First-principles data

Within r²SCAN, AlYN2 [P3m1] is found to have a unit cell volume of 56.97 Å³ and a number of formula units Z of 1.

SrLiP [P63/mmc] was studied in r²SCAN, where its volume of the unit cell equals 133.3 Å³ and its number of atoms in the cell equals 6.

PdCo2Y3 [P4/mmm] was studied in r²SCAN, where its volume of the unit cell (Z = 1) equals 120.8 Å³.

Within r²SCAN, SnSe [I4/m] is found to have a unit-cell volume (Z = 8) of 547.5 Å³ and a volume per atom of 34.22 Å³.

SnPbLi2Te4 [I-4] was studied in PBEsol, where its unit-cell volume (Z = 2) equals 567.9 Å³.

Within r²SCAN+rVV10, SnZnBaSb2 [Cmc21] is found to have a unit-cell volume (Z = 4) of 622.6 Å³.

Rh3La2Si5 [Ibam] was studied in r²SCAN, where its unit-cell volume (40 atoms) equals 700.0 Å³.

Al3Ir4Li [I4/mmm] was studied in r²SCAN, where its unit cell volume equals 208.2 Å³ and its number of formula units Z equals 2.